Simulation summary

Calculations on Ca2Pb (P63/mmc) with r2SCAN+rVV10 yield a magnetic moment of 0.00 Bohr magnetons per atom.
Calculations on TlAtF6 (R-3) with DFT-r2SCAN yield a magnetic moment of 0.00 Bohr magnetons per atom.
Calculations on La2Pd8B (Amm2) with DFT-r2SCAN yield a magnetic moment of 0.00 Bohr magnetons per atom.
With DFT-r2SCAN, we obtain for Li6NiZn2Si3 (I-4m2) a magnetic moment of 0.00 Bohr magnetons per atom.
Calculations on KScBr4 (P21/c) with DFT-r2SCAN yield a magnetic moment of 0.00 Bohr magnetons per atom.
Calculations on Sr2BiFeO6 (P21/c) with DFT-r2SCAN yield a magnetic moment of 0.00 Bohr magnetons per atom.
Calculations on β-antimony tribromide with r2SCAN+rVV10 yield a magnetic moment of 0.00 Bohr magnetons per atom.
Calculations on Cu2CdO2 (I41/amd) with DFT-r2SCAN yield a magnetic moment of 0.00 Bohr magnetons per atom.
With r2SCAN+rVV10, we obtain for MgNi2Bi4 (Fmmm) a magnetic moment of 0.00 Bohr magnetons per atom.
Calculations on Re2TcC (P-3m1) with DFT-PBE yield a magnetic moment of 0.00 Bohr magnetons per atom.
With r2SCAN+D4, we obtain for Zr3Ir3Bi2Sb (Imm2) a magnetic moment of 0.00 Bohr magnetons per atom.
Calculations on U3CS (P3m1) with DFT-r2SCAN (remark: the magnetic order is undecided) yield a magnetic moment of 0.00 Bohr magnetons per atom.